[r2SCAN+U] WVNaCl6 [P312]: magnetic moment = 0.67 μB per atom
[GGA-PBEsol] rock-salt CaSe [Fm-3m]: Poisson's ratio (Hill average) = 0.228, longitudinal speed of sound in a polycrystal = 5.018 km/s, transverse speed of sound in a polycrystal = 2.980 km/s, elastic Debye temperature = 334.4 K
[HSE06] fluorite CdF2: theoretical band gap = 5.26 eV; vs lab value: band gap = 8.0 eV (approximate)
[r²SCAN] CuTiH [P4/nmm]: volume = 10.2 Å³ per atom
[r2SCAN+rVV10] Sr3CuZnP3 [R3]: density = 4.25 g/cm³, cohesive energy = 3.79 eV/atom
[r2SCAN, quasi-harmonic to first order] Be2SiS4 [I-42m]: mean linear thermal expansion at 300 K by r2SCAN = 7.5 10⁻⁶/K, mean linear thermal expansion from 300 to 1000 K by r2SCAN = 9.3 10⁻⁶/K, mean Grüneisen parameter at 300 K by r2SCAN = 0.78
[r2SCAN+rVV10] CdO [P6_3/mmc]: bulk modulus = 124 GPa; vs lab value: CdO (Fm-3m): bulk modulus = 140 GPa
[GGA-PBE] TaAlBa2O6 [Fm-3m]: bulk modulus = 160 GPa